Simulation summary

Within r2SCAN+rVV10, Lu(0001) [P6₃/mmc] grown on ZrTe₂(0001) [P3̄m1] is found to have a W_sep of 1.87 J m-2, a minimum atom–atom distance between film and substrate of 2.90 Å and a work function of Lu minus that of ZrTe₂ of -1.47 eV.